First-principles data

rhombohedral Ni9Sr2Y (R-3m, No. 166) / DFT-r2SCAN / net moment: 0.21 μB/atom